Simulation summary

compound	symmetry	method	heat of formation [eV per atom]
Zr3Mo5	Im-3m	DFT (r2SCAN)	0.1